Simulation summary

Crystal  Symmetry  Method  Formation energy per atom [eV per atom]
Co6Al2BC  R-3m  PBEsol  -0.31
Ti2Cd  I4/mmm  r2SCAN  -0.09